r2SCAN predicts that K2LiRhH6 (P-3m1) has a hole effective mass along the c axis of 45 m_0.
r2SCAN predicts that ZrPt6Zn (P4/mmm) has a formation energy of -0.8 eV per atom.
r2SCAN gives Mg3Zr (P4/mmm) a mean Bader charge on magnesium atoms of 0.52 e and a mean Bader charge on zirconium atoms of -1.56 e.
PBEsol gives LiKMoSe4 (I-4) a formation energy of -0.6 eV per atom.
r2SCAN gives Y3AgAu2Zn2In (Amm2) a CIE 1976 lightness of 80, a CIE a* of 1, a CIELAB yellow-blue coordinate b* of 6 and a CIELAB chroma C* of 6.
DD-RSH-CAM gives V_S in La4Si2O7S3 (I41/amd) (Wyckoff position 4a (0, 0.75, 0.12)) (remark: further charges may be stable) an E(+2/+1) - E_VBM of 2.99 eV, an E_CBM - E(+2/+1) of 1.44 eV, an E(+1/0) - E_VBM of 3.81 eV and a donor ionization energy (+1/0) of 0.62 eV.
r2SCAN gives Ta4GaC3 (P63/mmc) a 2p-projected electron count per C site in the occupied bands of 3.3 and a DOS-weighted average of E − EF over occupied C 2p states of -5.33 eV.
r2SCAN+rVV10 predicts that the Ag(100)/1L-MoSe2 junction has an unrelaxed W_sep of 0.789 J/m², an interlayer spacing at the contact of 2.71 Å and a contact work function of 4.36 eV.
HSE06 gives V2Ru3Cu (P4/mmm) an average volume per atom of 13 Å3/atom.
r2SCAN predicts that BiGa2AlO6 (C2/c) has an electron m* (∥ b) of 0.79 m_0, an electron effective mass me* along the c direction of 1.0 m_0 and an electron effective mass perpendicular to the bc plane of 4.7 m_0.
mBJ predicts that BeMg3STe3 (R3m) has a conduction-band effective mass of 0.33 m_0.
r2SCAN gives ordered Ba0.8Sr0.2F2 (I4/m) a maximum phonon wavenumber of 349 cm-1, a highest zone-center longitudinal optical phonon frequency of 349 cm-1, an average phonon frequency of 187 cm-1, a Debye characteristic temperature from the first moment of the phonon spectrum of 359 K, a max. phononic bandgap width of 34 cm-1 and a vibrational zero-point energy of 34.8 meV atom⁻¹.